formula & space group & theory & volume of the conventional unit cell (Z = 2) [Å³] \\
\hline
TeSeO6 & C2 & PET-OMAD-S+D3(BJ) (machine-learned potential) & 205.8 \\